Computed values

Compound & Symmetry & Method & Remark & Magnetic moment [μB/atom] \\
\hline
Dy$_2$PdCu & P2$_1$/m, monoclinic & DFT-r2SCAN & 4f moments left out & 0.0 \\
NbCoNi2 & P4/mmm & DFT-r2SCAN & - & 0.0 \\
TlCr$_3$O$_8$ & P$\bar{3}$, trigonal & r2SCAN+U & - & 0.2 \\
CsTl$_2$CrCl$_6$ & P2$_1$/c, monoclinic & r2SCAN+U+rVV10 & - & 0.3 \\
VWNi$_6$ & Pmm2, orthorhombic & DFT-r2SCAN & - & 0.0 \\
Hf3Cr2In3 & Immm & DFT-PBEsol & not the ground state & 0.5 \\
NbBe$_2$C$_2$ & P$\bar{3}$m1, trigonal & DFT-r2SCAN & - & 0.0 \\
NaMnCl$_3$ (sodium manganese trichloride) & R$\bar{3}$, rhombohedral & DFT-HSE06 & - & 1.0 \\